Crystal; Symmetry; Case; Functional; Remark; Result
Ba1 F4; P21/m, no. 11; (011) surface plane, terminated by half a layer of F, with half a layer of F and F beneath; r2SCAN; -; "filled surface-state level above Ev 0.69 eV; half the trace of the surface stress tensor (tensile positive) 1.5 N/m"
Ca1 O11 Ti5; Pnma, no. 62; (110) surface plane, O-terminated, with half a layer of Ti, 3 O, Ti, O, CaO2, Ti, half a layer of Ti, O, 2 O, Ti and O beneath; r2SCAN; -; "filled surface-state level above Ev 0.74 eV; half the trace of the surface stress tensor (tensile positive) 3.9 N/m"
F6 Ga1 Ru1; R-3, no. 148; (01-12) surface plane, F-terminated, with 2 F beneath; r2SCAN; -; "filled surface-state level above Ev 0.47 eV; energy separation of unfilled surface states below the conduction-band bottom 0.11 eV; half the trace of the surface stress tensor (tensile positive) 0.5 N/m"
Ba4 In1 Nb1 O8; Cmmm, no. 65; (010) surface plane, O-terminated, with Ba2O beneath; r2SCAN; -; "filled surface-state level above Ev 0.26 eV; half the trace of the surface stress tensor (tensile positive) 1.4 N/m"
Dy2Be2GeO7; P-421m; (101) surface, ending in BeO (out of BeO2) over O (out of BeO2) and DyO; r2SCAN; 4f levels left out; "filled surface-state level above Ev 1.08 eV; energy separation of unfilled surface states below the conduction-band bottom 0.26 eV; half the trace of the surface stress tensor (tensile positive) -0.9 N/m"